DFT results

ordered Hg0.2Zn0.8Te (#119), P = 6 GPa | HSE06 | softest optical mode frequency at q = 0 (negative if unstable): 18.45 cm^-1
ordered Hf0.8Ti0.2C, film with its surfaces parallel to the (100) planes, ≈7-Å-thick layer, film plane {310} in the underlying cubic frame, outermost C exchanged for B | PBEsol | electronic DOS in a window of about ±0.2 eV centered on the Fermi energy: 0.243 states/eV per atom
silicon diselenide (#36) | r²SCAN+rVV10 | m_h* (DOS): 2.4 m_e | effective valence band density of states (300 K): 9.1e+19 cm⁻³ | VB1–VB2 splitting: 0.29 eV
hexagonal tungsten diselenide (0001) covered by cubic yttrium antimonide (100) | r²SCAN+rVV10 (remark: this method failed a lab check: work of separation) | W_sep: 0.35 J m⁻²
NaHf2As3O12 (#167), Pr-for-Na substitution (PrNa) | r²SCAN with HSE06 band edges (remark: 4f levels left out) | (2+/0) CTL above the VBM: 3.50 eV | (2+/0) CTL below the CBM: 2.70 eV | (0/2−) CTL above the VBM: 4.09 eV | (0/2−) CTL below the CBM: 2.10 eV
RuZn3Se8 (#148) | HSE06 | calculated bandgap: 1.00 eV
InSiSe3 (P-31m), at 600 K | r²SCAN+rVV10 | median mean free path of heat carriers: 24 nm | median v_g of heat-carrying phonons: 2.4 km/s | κ-weighted median phonon relaxation time: 9.7 ps
AgBiP2S6 (P-1) | r²SCAN+rVV10 | max. phonon frequency: 604 cm^-1 | maximum ω_LO(Γ): 604 cm^-1 | phonon band center: 239 cm^-1 | Debye temperature Θ_D based on the mean phonon frequency ⟨ω⟩: 458 K | largest gap in the vibrational density of states (VDOS): 80 cm^-1 | zero-point energy: 44.4 meV atom⁻¹
Cr5MgS8 (#119) | r²SCAN+U (remark: without LO-TO splitting) | highest optical phonon frequency at Γ: 394 cm^-1
In2AgSbTe2 (#119) | PBEsol | softest optical mode frequency at q = 0 (negative if unstable): 30.06 cm^-1
Fm-3m CaF2(110) on Fm-3m KI(100) | r²SCAN+rVV10 with HSE06 band edges | valence band step from KI to CaF2: -3.53 eV | conduction band step from KI to CaF2: 1.26 eV
Co2CaBa2O6 (#166) | r²SCAN+U and HSE06 (remark: has imaginary modes) | high-frequency dielectric constant: 3.79 | refractive index: 1.95 | linear birefringence: 0.236 | sub-bandgap reflectance: 0.103 | electronic polarizability α_e: 21.1 Å³ per formula unit | largest ω_LO among the polar modes: 795 cm^-1
WV12Ta7S38 (#143) | r²SCAN | bulk modulus B: 41 GPa
Ta2Te (P4/nmm) | PBEsol+SOC | ħω_max: 23 meV
Cr0.083Bi1.917Te3 (#166), random mixed crystal | r²SCAN+rVV10 | mean absolute spin magnetic moment within Cr atomic spheres: 3.22 μ_B
TaRuSi (P-62m) | r²SCAN | ε′(633 nm): 12 | imaginary part of the dielectric constant at a wavelength of 633 nm: 28